When Li_i in δ-UO3 (in equilibrium with the competing phases the host would decompose into) is calculated with r2SCAN with HSE06 band edges (remark: The perfect crystal gains by a distortion that a defect or a carrier set off in another calculation, so it is probably unstable at 0 K, and these numbers are for the undistorted form), the formation energy with Fermi level in mid gap is -0.33 eV.
We ran r2SCAN+rVV10 with HSE06 band edges on La_Th in β-ThCl4 (in the growth regime where the defect forms most readily) (remark: further charges may be stable) and found that its formation energy with Fermi level in mid gap is 0.16 eV.
We ran r2SCAN with HSE06 band edges on Ti_Al in wurtzite AlAs (in the growth regime where the defect forms most readily) and found that its formation energy with Fermi level in mid gap is 1.72 eV.
When O_i in ZrBaO3 (I4/mcm, No. 140) (in the growth regime where the defect forms most readily) is calculated with r2SCAN with HSE06 band edges (remark: further charges may be stable), the formation energy with Fermi level in mid gap is 2.08 eV.
When Al_Mg in Mg2AsN3 (Cmc2_1, No. 36) (in equilibrium with the competing phases the host would decompose into) is calculated with r2SCAN with HSE06 band edges, the formation energy with Fermi level in mid gap is 0.89 eV.
We ran r2SCAN with HSE06 band edges on Li_Zn in ordered Cu2Cd0.5Zn0.5SnS4 (P-42m, No. 111) (in the growth regime where the defect forms most readily) and found that its formation energy with Fermi level in mid gap is 0.23 eV.
We ran r2SCAN with HSE06 band edges on Mg_Ga in GaZn2AgSe4 (I-42m, No. 121) (in the growth regime where the defect forms most readily) (remark: further charges may be stable) and found that its formation energy with Fermi level in mid gap is 0.35 eV.
We ran r2SCAN with HSE06 band edges on Te_i in MgTe2O5 (Pbcn, No. 60) (in the growth regime where the defect forms most readily) (remark: further charges may be stable) and found that its formation energy with Fermi level in mid gap is 4.04 eV.
When Mg on Cu's site in AgCuGa2Se4 (I-4) (in the growth that favours it most) is calculated with r2SCAN with HSE06 band edges, the formation energy with Fermi level in mid gap is 0.14 eV.
When Cl on S's site in HfS2 (P63/mmc) (in the growth that favours it most) is calculated with r2SCAN+rVV10 with HSE06 band edges, the formation energy with Fermi level in mid gap is -0.35 eV.
When Sr vacancy in BaSr2O3 (Immm) (in the growth that favours it most) is calculated with r2SCAN with HSE06 band edges (remark: further charges may be stable), the formation energy with Fermi level in mid gap is 0.34 eV.
When F vacancy in YSeF (P21/m) (site 2e at 0.91 0.25 0.69, in the growth that favours it most) is calculated with r2SCAN with HSE06 band edges, the formation energy with Fermi level in mid gap is -1.25 eV.
When Na_Ga in Ga2Na2GeO6 (C2/m, No. 12) (in the growth regime where the defect forms most readily) is calculated with r2SCAN with HSE06 band edges (remark: further charges may be stable), the formation energy with Fermi level in mid gap is 2.32 eV.
When S_P in BaSi7P10 (P1, No. 1) (1a site (0.54, 0.17, 0.91), most favorable growth conditions for the defect) is calculated with r2SCAN with HSE06 band edges, the formation energy with Fermi level in mid gap is 0.12 eV.
We ran r2SCAN with HSE06 band edges on Br_S in In4Bi3S10 (P-1, No. 2) (2i site at (0.37, 0.52, 0.9), under the growth conditions most favorable for the defect) and found that its formation energy with Fermi level in mid gap is 0.28 eV.
We ran r2SCAN+rVV10 with HSE06 band edges on Cu on Zn's site in ZnTe (F-43m) (in the growth that favours it most) and found that its formation energy with Fermi level in mid gap is -0.25 eV.
We ran r2SCAN with HSE06 band edges on Ti_Ta in CaTa2O21P6 (C2/m, No. 12) (4g position, fractional coordinates 0, 0.24, 0, growth environment where the defect forms most readily) (remark: further charges may be stable) and found that its formation energy with Fermi level in mid gap is 1.35 eV.
We ran r2SCAN with HSE06 band edges on Cl_O in Ag2BaO2 (I4_1/amd, No. 141) (in equilibrium with the competing phases the host would decompose into) (remark: further charges may be stable) and found that its formation energy with Fermi level in mid gap is 2.39 eV.
We ran r2SCAN with HSE06 band edges on Sb_Pb in PbLi8O6 (R-3, No. 148) (in the growth regime where the defect forms most readily) (remark: further charges may be stable) and found that its formation energy with Fermi level in mid gap is -0.14 eV.
When Si_As in Ga2SrAs2 (P2/m, No. 10) (defect at 2m (0.45, 0, 0.25), formation energy minimized over allowed chemical potentials) is calculated with r2SCAN with HSE06 band edges, the formation energy with Fermi level in mid gap is 0.34 eV.
We ran r2SCAN with HSE06 band edges on Al vacancy in YAlO3 (Pnma) (in the growth that favours it most) and found that its formation energy with Fermi level in mid gap is -0.54 eV.
When Bi_Tl in BiTlTe2 (R-3m, No. 166) (in the growth regime where the defect forms most readily) is calculated with r2SCAN+rVV10 with HSE06 band edges (remark: further charges may be stable), the formation energy with Fermi level in mid gap is 0.43 eV.
When Si_B in LiGeBO4 (I-4, No. 82) (in the growth regime where the defect forms most readily) is calculated with r2SCAN with HSE06 band edges, the formation energy with Fermi level in mid gap is 0.48 eV.
We ran r2SCAN+rVV10 with HSE06 band edges on V_As in InCdAsS (R3m, No. 160) (in the growth regime where the defect forms most readily) (remark: further charges may be stable) and found that its formation energy with Fermi level in mid gap is 1.77 eV.
We ran r2SCAN with HSE06 band edges on Al_Be in BeCu2SiSe4 (I-42m, No. 121) (in the growth regime where the defect forms most readily) and found that its formation energy with Fermi level in mid gap is 0.82 eV.
We ran r2SCAN+rVV10 with HSE06 band edges on In on Zn's site in AgZn2InTe4 (I-42m) (in the growth that favours it most) (remark: further charges may be stable) and found that its formation energy with Fermi level in mid gap is 0.29 eV.
When S vacancy in C15H13ClN2O2S (P-1) (in equilibrium with the phases into which the crystal would decompose) is calculated with r2SCAN+rVV10 with HSE06 band edges, the formation energy with Fermi level in mid gap is 1.76 eV.
When C_O in zincospiroffite (Zn2Te3O8) (at (0.24, 0.52, 0.46), Wyckoff 8f, defect E_form minimized over allowed chemical potentials) is calculated with r2SCAN with HSE06 band edges (remark: further charges may be stable), the formation energy with Fermi level in mid gap is 5.67 eV.
When Cl_O in TaAlO4 (I4_1md, No. 109) (Wyckoff site 8b, x = 0, y = 0.2, z = 0.25, growth conditions minimizing the defect formation energy) is calculated with r2SCAN with HSE06 band edges (remark: further charges may be stable), the formation energy with Fermi level in mid gap is 1.04 eV.
We ran r2SCAN+rVV10 with HSE06 band edges on La on Ba's site in BaYCuSe3 (Cmcm) (in the growth that favours it most) (remark: further charges may be stable) and found that its formation energy with Fermi level in mid gap is 0.18 eV.
We ran r2SCAN with HSE06 band edges on Ge_N in BeGeN2 (Pna2_1, No. 33) (4a site (0.09, 0.63, 0.39), in equilibrium with the host's decomposition products) (remark: further charges may be stable) and found that its formation energy with Fermi level in mid gap is 6.75 eV.
When As_Se in In4Se3 (Pnnm, No. 58) (4g position, fractional coordinates 0.35, 0.1, 0, growth environment where the defect forms most readily) is calculated with r2SCAN+rVV10 with HSE06 band edges, the formation energy with Fermi level in mid gap is 0.54 eV.